Simulation summary

Compound	Symmetry	Case	observed	Method	Remark	Result
BaPtO2	Cmcm	-	-	r2SCAN meta-GGA	-	energy above hull 75 meV/atom; cohesive energy 5.11 eV/atom; density 8.28 g/cm³; formation energy with spin-orbit coupling -1.753 eV/atom
RbNaTlSb	R3m	-	-	r2SCAN+rVV10	-	electron density of states mass 1.2 m_e; effective density of conduction states at 300 K 3.3e+19 per cm³; distance to the next conduction band 0.84 eV; hole mass 0.65 m_e; hole density of states mass 2.3 m_e; effective density of valence states at 300 K 8.5e+19 per cm³
Ta₆PdTe	Cmcm	-	-	r2SCAN meta-GGA	-	volume 19.4 Å³/atom
Zn₅S₃TeSe	P1	-	-	SOGGA11	-	energy of formation -0.55 eV/atom
C22H14Br2F4N6O2Zn	C2	-	-	r2SCAN+rVV10 shifted to the HSE06 gap	-	refractive index at long wavelengths 1.82; electronic permittivity 3.30; refractive index at 589 nm 1.89; birefringence at long wavelengths 0.234; birefringence at 589 nm 0.261; Abbe number 14
Ba₂ScGaS₅	Cmc2₁	-	-	r2SCAN+rVV10	-	electron density of states mass 0.77 m_e; effective density of conduction states at 300 K 1.7e+19 per cm³; distance to the next conduction band 0.02 eV; hole mass 1.9 m_e; hole density of states mass 2.9 m_e; effective density of valence states at 300 K 1.2e+20 per cm³
InSbTe3	R3m	-	-	r2SCAN+rVV10	-	shear modulus 10.9 GPa; Young's modulus 29.3 GPa; Poisson ratio 0.34; density 6.40 g/cm³; hydrostatic bulk modulus 27.7 GPa; universal anisotropy index 2.1
MnFeGe	P6̄2m	-	-	r2SCAN meta-GGA	-	unscreened plasma energy of free electrons 3.20 eV; least unscreened plasma energy over polarisations 2.91 eV; lowest plasmon 19.90 eV; sunlight absorbed by an opaque piece 43 %; daylight through a 10 nm film 20 %; width of hyperbolic range 0.00 eV
K₂CeSi₆O₁₅	C2/c	-	-	r2SCAN meta-GGA	-	electron density of states mass 37 m_e; effective density of conduction states at 300 K 5.6e+21 per cm³; distance to the next conduction band 0.00 eV; hole mass 9.5 m_e; hole density of states mass 13 m_e; effective density of valence states at 300 K 1.2e+21 per cm³
DyAuIn	P-62m	-	-	r2SCAN meta-GGA	-	highest phonon energy 21 meV
Pt₂Si (001) surface	I4/mmm	-	Pt2Si (I4/mmm): work function = 5.6 eV (approximate mid-value of reported values)	r2SCAN meta-GGA	-	work function 5.08 eV
InGaV₂As₄	Amm2	-	-	MACE-MPA-0 (machine-learned potential)	-	shear modulus (Hill average) 13.96 GPa; Young's modulus (Hill average) 36.30 GPa; highest zone-centre vibration of the computed cell 227.6 cm⁻¹; Poisson's ratio (Hill average) 0.300; longitudinal speed of sound in a polycrystal 3.152 km/s; transverse speed of sound in a polycrystal 1.685 km/s
Ca₆RhPd	C2/m	-	-	r2SCAN+rVV10	-	nearest neighbours (Ca–Rh) 2.76 Å; nearest neighbours (Ca–Pd) 2.84 Å
ThGe2	Cmmm	(041) surface	-	DFT (PBEsol)	-	work function 3.67 eV
BaMg₂Sb₂	I4/mmm	-	-	HSE06 hybrid DFT	-	theoretical band gap 0.87 eV
CaAs	P6̄2m	Ge_{As} center, site 4h at 1/3 2/3 0.22	-	HSE06 hybrid DFT	further charges may be stable	transition level above valence band (+1/0) 0.08 eV; transition level below conduction band (+1/0) 0.31 eV
LaRh2Ga5	Immm	-	-	r2SCAN meta-GGA	-	plasma frequency 4.72 eV; rms Fermi velocity 6.31 ×10⁵ m/s; resistivity times mean free path 14.6 ×10⁻¹⁶ Ω m²; lowest plasma frequency 3.83 eV; highest plasma frequency 5.26 eV; resistivity times mean free path along best axis 12.1 ×10⁻¹⁶ Ω m²
K₃CrPu₃S₈	R3̄m	-	-	r2SCAN+rVV10	-	states at the Fermi level per eV per atom of its element (Cr 3d) 0.011; states at the Fermi level per eV per atom of its element (Pu 6d) 0.031; states at the Fermi level per eV per atom of its element (Pu 5f) 2.43; states at the Fermi level per eV per atom of its element (S 3p) 0.025
Ir	R-3m	-	-	HSE06 hybrid DFT	-	density of states within about 0.2 eV of the Fermi level 0.812 states/eV per atom; mean Fermi velocity 6.648 10⁵ m/s
In₂PbBi₂	C2/m	-	-	DFT (PBEsol)	-	theoretical band gap 0.00 eV
BaIr₂Sn₂	I4/mmm	-	-	r2SCAN meta-GGA	-	resistivity times mean free path along worst axis 35.8 ×10⁻¹⁶ Ω m²
Cu2AlFeS4	I-4	-	-	HSE06 hybrid DFT	-	largest spin moment on one atom 3.814 μB
Fd3̄m LiZn(100)/R3̄c GaBO₃(101̄1)	-	-	-	r2SCAN+rVV10	-	shortest distance across 1.82 Å; interface dipole -0.205 eV
LaNiRhP2	P4/nmm	-	-	r2SCAN meta-GGA	-	states at the Fermi level 0.29 per eV per atom
HfNbMo	I4mm	-	-	r2SCAN meta-GGA	-	states at the Fermi level per eV per atom of its element (Hf 5d) 0.97; states at the Fermi level per eV per atom of its element (Nb 4d) 1.09; states at the Fermi level per eV per atom of its element (Mo 4d) 1.23
wurtzite GaN	-	Ge interstitial migration, q = +2	-	CCSD(T) embedded in RPA+	this method missed its lab check	migration barrier (within the (0 0 1) plane) 0.86 eV
Pd₆GeBi₂	Immm	-	-	r2SCAN meta-GGA	-	absorption of a small sphere in water (400 to 700 nm) 19 μm²/μm³; absorption of a small sphere in water (700 to 1350 nm) 4.7 μm²/μm³
LaScAl₂O₆	P4/mmm	-	-	DFT (PBEsol)	-	energy of formation -3.13 eV/atom
Hf2Zr2N3	P-1	O substituting for N (next to 2 Hf and 4 Zr), 1 in 12	-	DFT (PBEsol)	-	density of states within about 0.4 eV of the Fermi level 0.375 states/eV per atom
ScSiSe₃	R3̄	holes	-	HSE06 + spin-orbit coupling	-	highest power factor over relaxation time (300 K) 22 ×10¹⁰ W/(m K² s); highest power factor over relaxation time (600 K) 31 ×10¹⁰ W/(m K² s); highest power factor over relaxation time (900 K) 32 ×10¹⁰ W/(m K² s)
CsCuCdSe₂	C2/m	neutral V_{Cs} center, 30-atom cell	-	r2SCAN meta-GGA	-	theoretical widest gap near the Fermi level 2.045 eV; theoretical gap between filled and empty levels 0.000 eV
Mg₂Ni₃Rh	R3̄m	-	-	r2SCAN meta-GGA	-	absorption of a small sphere in water (400 to 700 nm) 20 μm²/μm³; absorption of a small sphere in water (700 to 1350 nm) 4.2 μm²/μm³